Simulation summary

1. monoclinic Pb2BaO2Te (space group P2_1/m, no. 11): r2SCAN+rVV10 total magnetic moment 0.00 μB per formula unit
2. monoclinic RuOF2 (space group P2_1, no. 4): r2SCAN total magnetic moment 0.00 μB per formula unit
3. rhombohedral In7GeO12 (space group R-3, no. 148): r2SCAN total magnetic moment 0.00 μB per formula unit
4. hexagonal Ca3C3Se (space group P-6m2, no. 187): r2SCAN total magnetic moment 0.00 μB per formula unit
5. rhombohedral Hg24B14O33 (space group R3, no. 146): r2SCAN total magnetic moment 0.00 μB per formula unit
6. hexagonal BeBON (space group P-6m2, no. 187): r2SCAN+rVV10 total magnetic moment 0.00 μB per formula unit
7. La2MnFeO6 (space group R-3): PBE total magnetic moment 7.0 μB per formula unit
8. tetragonal AuCoPd2 (space group P4/mmm, no. 123): MN15-L total magnetic moment 2.69 μB per formula unit
9. triclinic LiPtO5As (space group P-1, no. 2): r2SCAN total magnetic moment 0.00 μB per formula unit
10. orthorhombic WOsCsO6 (space group Imma, no. 74): r2SCAN+rVV10 total magnetic moment 0.00 μB per formula unit
11. tetragonal AuAg2MnS4 (space group I-42m, no. 121): SCAN+rVV10 (remark: another spin order may be lower) total magnetic moment 2.11 μB per formula unit
12. monoclinic CaSr2Ge2N2 (space group P2_1/m, no. 11): r2SCAN total magnetic moment 0.00 μB per formula unit
13. rhombohedral MoI3Cl6 (space group R-3, no. 148): r2SCAN+U+rVV10 total magnetic moment 0.00 μB per formula unit
14. MnZn5 (space group Cmmm): r2SCAN (remark: other calculations of this phase find no net moment) total magnetic moment 3.30 μB per formula unit
15. tetragonal Rh6MnCr (space group P4/mmm, no. 123): vdW-DF2 (remark: other calculations of this phase find no net moment) total magnetic moment 3.54 μB per formula unit
16. BaFe4O7 (space group P63/m): r2SCAN+rVV10 (remark: not the ground state) total magnetic moment 20.00 μB per formula unit